- C$_4$S$_6$ (P2$_1$/c, no. 14), at 6 GPa: r²SCAN+D4 computed smallest valence-to-conduction band gap at the same k-point 1.246 eV
- Tl$_2$SeBr$_6$ (I4/m, no. 87): TPSSh computed maximum gap around the Fermi energy 2.493 eV, computed E$_{gap}$ (HOMO-LUMO) 2.493 eV
- MoNa$_2$F$_5$ (P4/mmm, no. 123): HSE (remark: not the ground state) lowest zone-centre optic mode frequency (negative when imaginary) -133.0 cm-1
- WFeO$_4$Cl (P4/nmm, no. 129): r²SCAN+U+rVV10 shear modulus 18.3 GPa, E-modulus 48.5 GPa, Poisson's ratio ν 0.32, density 4.92 g/cm^3, hydrostatic bulk modulus 27.7 GPa, elastic anisotropy index Aᵁ 7.0